## Pb₄S₅Sn in I4/mmm
DFT (PBE) results
volume of the conventional unit cell: 530.8 Å³
number of atoms in the cell: 20

## AlB₂Ir₅Sc₂ in P4/mbm
r2SCAN meta-GGA results
cell volume: 264.8 Å³
number of atoms in the cell: 20